DFT results

Calculations on V₃CrO₆ (space group Ia3̄) with r²SCAN+U yield a bulk modulus of 216 GPa.

With r²SCAN+rVV10, we obtain for MnPS3 (space group R-3) a 15 component of the elastic stiffness tensor in Voigt notation of 2.7 GPa.

With r²SCAN, we obtain for AlGaZnS₂O₂ (space group C2) (-1% biaxial strain in the (001) plane) a volume per atom of 16.2 Å3/atom.

Calculations on Al₄AuRu₃ (space group Pmmm) with r²SCAN yield a DOS at EF with SOC of 0.19 per eV per atom.

Calculations on PdRhNi (space group Pmm2) with r²SCAN with spin–orbit coupling yield a dimensionless magnetic hardness (κ) of 1.37, an upper bound on (BH)_max of 61 kJ/m³ and a spin magnetisation of 0.55 T.

With r²SCAN, we obtain for FeAs2 (space group Pnnm) an electronic part of the relative permittivity at the r²SCAN level of 21.76.

With r²SCAN with spin–orbit coupling, we obtain for Sb₂OSe₂ (space group C2/m) (remark: The undoped crystal's own electrons and holes change the coefficient by 10 μV/K or more up to 10¹⁹ per cm³ at 900 K, and the second set's often at heavier doping and lower temperature too. Those values, of which some even have their sign reversed, hang on the gap, and on giving electrons and holes the same relaxation time. r2SCAN usually makes a gap too narrow. HSE06 gives these bands a gap of 1.35 eV) a ratio of electrical conductivity to relaxation time along the highest-conductivity axis at 600 K without doping of 0.0021 ×10¹⁸ per Ω m s, a ratio of electrical conductivity to relaxation time along the highest-conductivity axis at 900 K without doping of 0.11 ×10¹⁸ per Ω m s, an undoped electrical conductivity over relaxation time along the second principal axis at 600 K of 0.00025 ×10¹⁸ per Ω m s, an undoped electrical conductivity over relaxation time along the second principal axis at 900 K of 0.012 ×10¹⁸ per Ω m s, an undoped σ/τ along the least conducting axis at 600 K of 0.00025 ×10¹⁸ per Ω m s and an undoped σ/τ along the least conducting axis at 900 K of 0.0096 ×10¹⁸ per Ω m s.

With r²SCAN+rVV10 shifted to the HSE06 gap, we obtain for LuNaP₂Se₆ (space group P3̄1c) a refractive index n (λ → ∞) of 2.50, a high-frequency dielectric constant of 6.26, an index of refraction at 589 nm of 2.68, a long-wavelength birefringence of 0.245, a birefringence Δn at 589 nm of 0.299 and a νd of 11.

Calculations on La₆Ge₃S₁₄ (space group P3) with HSE06 with spin–orbit coupling yield an undoped Seebeck coefficient at 900 K in the density-of-states scattering model of -904 μV/K.

Calculations on Al₃CuPd₂ (space group P4/mmm) with r²SCAN yield an ε1 at 633 nm of -3.4 and an imaginary permittivity ε″ at 633 nm of 9.9.

With GGA-PBEsol, we obtain for Zn2Cd2SSeTe2 (space group P-4) (2 + 2 superlattice) a volume per atom of 26.8 Å3/atom.

With GGA-PBEsol, we obtain for B substituting for Al in ZnAlSiN3 (space group P1) (1 in 6) (remark: doubtful: it relaxed to a cell whose proportions differ from the given one's by over 8%) a substitutional energy of 1.80 eV.